Calculations on ScTiAg4 (P4/mmm) with PBEsol+SOC yield a net magnetization of 0.1 μ_B/atom.

With r²SCAN, we obtain for BaTiO (P4/nmm) (remark: the magnetic order is undecided) a net magnetization of 0.6 μ_B/atom.

Calculations on GeIrO4 (Cmmm) with r²SCAN (remark: the magnetic order is undecided) yield a net magnetization of 0.0 μ_B/atom.

With r²SCAN, we obtain for CaGd2S2F4 (I4/mmm) a net magnetization of 0.0 μ_B/atom.

With r²SCAN, we obtain for Mn7Co5Po2 (Amm2) (remark: the magnetic order is undecided) a net magnetization of 0.0 μ_B/atom.

With r²SCAN, we obtain for SrAg3Ru4O12 (C2/m) a net magnetization of 0.0 μ_B/atom.

Calculations on LiRa2AmO6 (Fm-3m) with r²SCAN yield a net magnetization of 0.0 μ_B/atom.

With r2SCAN+rVV10, we obtain for Be4SnS4 (Pm) a net magnetization of 0.0 μ_B/atom.

Calculations on iron dioxide (P42nm) (under uniaxial strain of -0.8% in the [100] direction) with r²SCAN yield a net magnetization of 0.0 μ_B/atom.

Calculations on LiCa3O (Pm-3m) with r²SCAN yield a net magnetization of 0.0 μ_B/atom.

With r2SCAN+rVV10, we obtain for a two-dimensional (2D) nanosheet of MnSnSe4 (P2/m) (2 layers thick) a net magnetization of 0.5 μ_B/atom.

With r2SCAN+rVV10, we obtain for Rb2CdZnH2Te2 (Pna21) a net magnetization of 0.0 μ_B/atom.

Calculations on Y6Ag2Al (Immm) with r²SCAN yield a net magnetization of 0.0 μ_B/atom.

With r²SCAN, we obtain for PtIr2O6 (Pnma) (remark: the magnetic order is undecided) a net magnetization of 0.0 μ_B/atom.

Calculations on NiTh6Cl15 (Im-3m) with r2SCAN+rVV10 yield a net magnetization of 0.0 μ_B/atom.

Calculations on Nb2Mn4Zn3C3 (C2/c) with r²SCAN yield a net magnetization of 0.0 μ_B/atom.

Calculations on KCa3Al3Ge3O14 (Cm) with r²SCAN yield a net magnetization of 0.0 μ_B/atom.

With r²SCAN, we obtain for La20Co8C12Te7 (Fm-3m) a net magnetization of 0.0 μ_B/atom.

With r²SCAN, we obtain for ZrCo3Si2 (C2/m) a net magnetization of 0.0 μ_B/atom.

With r2SCAN+rVV10, we obtain for BaSr2SnN (P4/mmm) a net magnetization of 0.1 μ_B/atom.

Calculations on Pt2FePd (Imm2) with HSEsol yield a net magnetization of 1.1 μ_B/atom.

With r²SCAN, we obtain for Sc2Co5Zn5 (Pmmm) a net magnetization of 0.5 μ_B/atom.

Calculations on Cs3Mn2O4 (P21/c) with r2SCAN+U yield a net magnetization of 0.0 μ_B/atom.

With HSE12, we obtain for Ca2CuF8 (C2/m) a net magnetization of 0.1 μ_B/atom.